Calculated properties

r2SCAN run on IrCo3Sc4 [Pmmm, No. 47] finished: ΔH_f = -0.52 eV per atom
r2SCAN run on CuPdYLa [Amm2, No. 38] finished: ΔH_f = -0.53 eV per atom
PBEsol run on MoNbTi [P3m1, No. 156] finished: ΔH_f = -0.07 eV per atom
PET-OMat-S (machine-learned potential) run on BiAuCs2 [Cmcm, No. 63] finished: ΔH_f = -0.45 eV per atom
r2SCAN run on NbAlO4 [Pnc2, No. 30] finished: ΔH_f = -3.05 eV per atom
r2SCAN run on Zn2IrSi [P63/mmc, No. 194] finished: ΔH_f = -0.44 eV per atom
r2SCAN run on W3VNi4O16 [P2, No. 3] finished: ΔH_f = -1.94 eV per atom
r2SCAN run on Mn2Pd9Cu [P4/mmm] finished: ΔH_f = -0.26 eV per atom